DFT results

| Compound | Symmetry | Method | Result |
|---|---|---|---|
| TiNbAlC | P-6m2 | DFT (PBEsol) | unit cell volume 111.3 Å³; number of atoms in the cell 8; volume per atom 13.91 Å³ |
| CoNi5Cu10 | Cmmm | MACE-MPA-0 (machine-learned potential) | unit cell volume (32 atoms) 371.3 Å³; volume per atom 11.60 Å³ |